Calculations on MgPdGa in I4mm with PET-OMat-S (machine-learned potential) (remark: without LO-TO splitting) yield a highest zone-center phonon of 278 cm-1.
Calculations on Mg9In2Bi in P4/mmm with DFT (r2SCAN) (remark: metallic, and in good metals electrons carry most of the heat) yield a bulk over shear modulus of 2.10, a longitudinal sound speed of 4.25 km/s, a transverse sound speed of 2.29 km/s, a mean sound speed of 2.56 km/s, a Debye temperature of 268 K and a minimum lattice thermal conductivity of 0.61 W/(m K).
With DFT (r2SCAN), we obtain for orthorhombic Ca2GeN in Cmcm a nearest neighbours (Ca–N) of 2.37 Å and a nearest neighbours (Ge–Ge) of 2.79 Å.
With r2SCAN+rVV10, we obtain for triclinic C12H14Cl4N2Pt in P-1 a nearest neighbours (N–H) of 1.03 Å, a nearest neighbours (H–C) of 1.08 Å, a nearest neighbours (C–C) of 1.37 Å, a nearest neighbours (H–Cl) of 2.24 Å and a nearest neighbours (Pt–Cl) of 2.31 Å.
With DFT (r2SCAN), we obtain for Ta2GeC in P63/mmc a resistivity times mean free path along worst axis of 16.7 ×10⁻¹⁶ Ω m².
With r2SCAN+SOC, we obtain for a (100)-oriented surface of orthorhombic In2Te in Cmcm (6.5 Å film) (remark: doubtful: it includes the strain energy of another functional's geometry) a surface energy of 0.26 J/m2.
With BLYP, Reuss's bound, as under hydrostatic pressure, we obtain for BaZnF4 in Cmc21 a bulk modulus of 51 GPa.
Calculations on tetragonal Y5Sb4S in I4/m with r2SCAN+rVV10 yield a formation energy of -1.56 eV/atom.
With DFT (r2SCAN), we obtain for tetragonal YCu2Si2 in I4/mmm an electron phonon coupling lambda of 0.22, a three lowest branches share of lambda of 27 %, a superconducting temperature of 0.00 K, a superconducting temperature anisotropic of 0.00 K, a Sommerfeld coefficient with phonon enhancement of 3.4 mJ/(K² mol of formula units) and a states of both spins at Fermi level of 0.23 per eV per atom.
Calculations on monoclinic C8H16N4O2 in P21/c with r2SCAN+rVV10 yield an energy above hull of 266 meV/atom, a cohesive energy of 4.28 eV/atom and a density of 1.52 g/cm³.
Calculations on orthorhombic La2FeSbO7 in Imma with r2SCAN+U yield a rms displacement along one axis at 298 K (La) of 0.081 Å, a rms displacement along one axis at 298 K (Fe) of 0.070 Å, a rms displacement along one axis at 298 K (Sb) of 0.052 Å and a rms displacement along one axis at 298 K (O) of 0.078 Å.
With hybrid DFT (HSE06), we obtain for rhombohedral V6C3P in R3 (remark: doubtful: it includes the strain energy of another functional's geometry) a formation energy of -0.55 eV/atom.
Calculations on the point defect Li_Zn in monoclinic Mg3ZnO4 in Cm with hybrid DFT (HSE06) (remark: further charges may be stable) yield a transition level above valence band (0/-1) of 0.86 eV and a transition level below conduction band (0/-1) of 3.46 eV.
Calculations on BiMgO3 in R3 with r2SCAN with spin–orbit coupling (remark: The undoped crystal's own electrons and holes change the coefficient by 10 μV/K or more up to 10¹⁸ per cm³ at 900 K, and the second set's often at heavier doping and lower temperature too. Those values hang on the gap, and on giving electrons and holes the same relaxation time. r2SCAN usually makes a gap too narrow. HSE06 gives these bands a gap of 1.97 eV) yield a undoped Seebeck coefficient (900 K) of -267 μV/K.
Calculations on monoclinic Ti2FeRu4RhB2 in P2/m with DFT (r2SCAN) yield a field gradient Vzz (Rh) of 4.95 ×10²¹ V/m² and a field gradient's asymmetry (Rh) of 0.52.
With DFT (r2SCAN), we obtain for RuO2 in contact with Ga2AsP (110) an interface energy of -2.43 J/m².